Calculated properties

compound & symmetry & theory & remark & result \\
\hline
Ba2Gd2Co4O11 & P2/m & r2SCAN+U & - & elastic stiffness constant C$_{46}$ -0.3 GPa \\
BiCu3S4 & I-42m & r2SCAN & - & elastic stiffness constant C$_{11}$ 94.8 GPa; elastic stiffness constant C$_{12}$ 65.5 GPa; elastic stiffness constant C$_{13}$ 65.3 GPa; elastic stiffness constant C$_{33}$ 90.5 GPa; elastic stiffness constant C$_{44}$ 24.6 GPa; elastic stiffness constant C$_{66}$ 22.2 GPa \\
Ba$_2$Ca$_2$Bi$_2$Se (barium calcium bismuth selenide) & I4/mmm & r2SCAN+rVV10 & - & elastic stiffness constant C$_{11}$ 84.8 GPa; elastic stiffness constant C$_{12}$ 10.4 GPa; elastic stiffness constant C$_{13}$ 10.0 GPa; elastic stiffness constant C$_{33}$ 78.9 GPa; elastic stiffness constant C$_{44}$ 13.7 GPa; elastic stiffness constant C$_{66}$ 20.6 GPa \\
Zn3(AsO4)2·4H2O & P-1 & r2SCAN & - & elastic stiffness constant C$_{44}$ 20.4 GPa; elastic stiffness constant C$_{55}$ 26.5 GPa; elastic stiffness constant C$_{66}$ 17.6 GPa; elastic stiffness constant C$_{14}$ -1.1 GPa; elastic stiffness constant C$_{15}$ 10.3 GPa; elastic stiffness constant C$_{16}$ -5.0 GPa \\
Cu$_3$Au$_2$Al$_2$ intermetallic & C2/m & r2SCAN & - & elastic stiffness constant C$_{11}$ 228 GPa; elastic stiffness constant C$_{12}$ 131 GPa; elastic stiffness constant C$_{13}$ 96.3 GPa; elastic stiffness constant C$_{22}$ 164 GPa; elastic stiffness constant C$_{23}$ 138 GPa; elastic stiffness constant C$_{33}$ 188 GPa \\
Sc$_2$Au$_6$In intermetallic & C2/m & r2SCAN & - & elastic stiffness constant C$_{11}$ 208 GPa; elastic stiffness constant C$_{12}$ 76.2 GPa; elastic stiffness constant C$_{13}$ 107 GPa; elastic stiffness constant C$_{22}$ 180 GPa; elastic stiffness constant C$_{23}$ 80.8 GPa; elastic stiffness constant C$_{33}$ 198 GPa \\
Ca2MgZn7 & P-4m2 & r2SCAN & - & elastic stiffness constant C$_{11}$ 65.1 GPa; elastic stiffness constant C$_{12}$ 46.8 GPa; elastic stiffness constant C$_{13}$ 51.9 GPa; elastic stiffness constant C$_{33}$ 77.7 GPa; elastic stiffness constant C$_{44}$ 29.8 GPa; elastic stiffness constant C$_{66}$ 31.4 GPa \\
Fe$_3$Co intermetallic & C2/m & r2SCAN & - & elastic stiffness constant C$_{11}$ 353 GPa; elastic stiffness constant C$_{12}$ 105 GPa; elastic stiffness constant C$_{13}$ 128 GPa; elastic stiffness constant C$_{22}$ 346 GPa; elastic stiffness constant C$_{23}$ 140 GPa; elastic stiffness constant C$_{33}$ 320 GPa \\
MnVF5·2H2O & Imma & r2SCAN+U & - & elastic stiffness constant C$_{11}$ 140 GPa; elastic stiffness constant C$_{12}$ 53.7 GPa; elastic stiffness constant C$_{13}$ 38.2 GPa; elastic stiffness constant C$_{22}$ 83.0 GPa; elastic stiffness constant C$_{23}$ 34.2 GPa; elastic stiffness constant C$_{33}$ 67.8 GPa \\
ScGa$_2$MoO$_6$ (scandium gallium molybdenum oxide) & C2/c & r2SCAN+U & - & elastic stiffness constant C$_{11}$ 225 GPa; elastic stiffness constant C$_{12}$ 135 GPa; elastic stiffness constant C$_{13}$ 120 GPa; elastic stiffness constant C$_{22}$ 249 GPa; elastic stiffness constant C$_{23}$ 131 GPa; elastic stiffness constant C$_{33}$ 296 GPa \\
MnV$_3$O$_9$ (manganese vanadium oxide) & C2/c & r2SCAN+U & - & elastic stiffness constant C$_{46}$ 0.5 GPa \\
Mn$_2$Co$_2$RhPtAl$_2$ & P$\bar{4}$m2 & r2SCAN & - & elastic stiffness constant C$_{11}$ 329 GPa; elastic stiffness constant C$_{12}$ 68.4 GPa; elastic stiffness constant C$_{13}$ 149 GPa; elastic stiffness constant C$_{33}$ 251 GPa; elastic stiffness constant C$_{44}$ 131 GPa; elastic stiffness constant C$_{66}$ 52.9 GPa \\
K2TiOSe2 & C2/m & r2SCAN+rVV10 & elastically unstable & elastic stiffness constant C$_{46}$ -1.6 GPa \\
silver plumbite (Ag$_2$PbO$_2$) & C2/c & r2SCAN & - & elastic stiffness constant C$_{44}$ 11.1 GPa; elastic stiffness constant C$_{55}$ 30.8 GPa; elastic stiffness constant C$_{66}$ 16.7 GPa; elastic stiffness constant C$_{15}$ 11.8 GPa; elastic stiffness constant C$_{25}$ 13.5 GPa; elastic stiffness constant C$_{35}$ 15.7 GPa \\
SrLaCuSeS$_2$ & Cmcm & r2SCAN+rVV10 & elastically unstable & elastic stiffness constant C$_{44}$ -7.6 GPa; elastic stiffness constant C$_{55}$ 31.7 GPa; elastic stiffness constant C$_{66}$ 37.8 GPa \\
LaMn$_3$Si$_2$ (lanthanum manganese silicide) & C2/m & r2SCAN & - & elastic stiffness constant C$_{11}$ 133 GPa; elastic stiffness constant C$_{12}$ 45.9 GPa; elastic stiffness constant C$_{13}$ 57.0 GPa; elastic stiffness constant C$_{22}$ 145 GPa; elastic stiffness constant C$_{23}$ 48.2 GPa; elastic stiffness constant C$_{33}$ 140 GPa \\
Ca8Bi5Te & I-4 & r2SCAN+rVV10 & - & elastic stiffness constant C$_{16}$ -2.5 GPa \\
MgCr$_3$O$_9$ (magnesium chromium oxide) & Cc & r2SCAN+U & - & elastic stiffness constant C$_{46}$ 3.3 GPa \\
Y6Ni2N & P21/c & r2SCAN & - & elastic stiffness constant C$_{46}$ 0.8 GPa \\
Sr$_2$Ir$_4$ZnSb$_3$ (strontium iridium zinc antimonide) & P$\bar{4}$m2 & r2SCAN & - & elastic stiffness constant C$_{11}$ 153 GPa; elastic stiffness constant C$_{12}$ 99.4 GPa; elastic stiffness constant C$_{13}$ 111 GPa; elastic stiffness constant C$_{33}$ 181 GPa; elastic stiffness constant C$_{44}$ 47.2 GPa; elastic stiffness constant C$_{66}$ 41.9 GPa \\
monoclinic AlAu₃Bi₂ & Pm, #6 & r2SCAN & - & elastic stiffness constant C$_{11}$ 91.9 GPa; elastic stiffness constant C$_{12}$ 69.1 GPa; elastic stiffness constant C$_{13}$ 67.3 GPa; elastic stiffness constant C$_{22}$ 96.4 GPa; elastic stiffness constant C$_{23}$ 71.0 GPa; elastic stiffness constant C$_{33}$ 108 GPa \\
C$_{31}$H$_{32}$BrN$_3$O$_3$ & P1 & r2SCAN+rVV10 & - & elastic stiffness constant C$_{24}$ -2.4 GPa; elastic stiffness constant C$_{25}$ 1.0 GPa; elastic stiffness constant C$_{26}$ 1.7 GPa; elastic stiffness constant C$_{34}$ 0.8 GPa; elastic stiffness constant C$_{35}$ 0.6 GPa; elastic stiffness constant C$_{36}$ 1.3 GPa \\
La$_2$Pd$_4$Ge$_3$As & P$\bar{4}$m2 & r2SCAN & - & elastic stiffness constant C$_{11}$ 155 GPa; elastic stiffness constant C$_{12}$ 80.7 GPa; elastic stiffness constant C$_{13}$ 103 GPa; elastic stiffness constant C$_{33}$ 152 GPa; elastic stiffness constant C$_{44}$ 37.0 GPa; elastic stiffness constant C$_{66}$ 27.6 GPa \\
Ti$_3$Mn$_2$Ir intermetallic & P4/mmm & r2SCAN & - & elastic stiffness constant C$_{11}$ 319 GPa; elastic stiffness constant C$_{12}$ 102 GPa; elastic stiffness constant C$_{13}$ 94.3 GPa; elastic stiffness constant C$_{33}$ 345 GPa; elastic stiffness constant C$_{44}$ 53.6 GPa; elastic stiffness constant C$_{66}$ 69.7 GPa \\